Simulation summary

## Ba2ZnF6 (I4/mmm)
r2SCAN results
magnetic moment: 0.00 μB per formula unit

## Be2C4Si3 (P-42m, #111)
HSE06 results
magnetic moment: 0.00 μB per formula unit

## NaPd4Si4 (I422, #97)
r2SCAN results
magnetic moment: 0.00 μB per formula unit

## LiNp4O12 (P-1, #2)
r2SCAN results
magnetic moment: 1.00 μB per formula unit

## chalcopyrite As2GeMn
PBE results
remark: in its own antiferromagnetic order
magnetic moment: 0.00 μB per formula unit

## F5Sb (P63/mmc, #194)
r²SCAN+rVV10 results
magnetic moment: 0.00 μB per formula unit

## FeOs2Si (Fm-3m, #225)
r2SCAN results
magnetic moment: 4.03 μB per formula unit

## NbO2(OCN) (Pc)
rev-vdW-DF2 results
magnetic moment: 0.00 μB per formula unit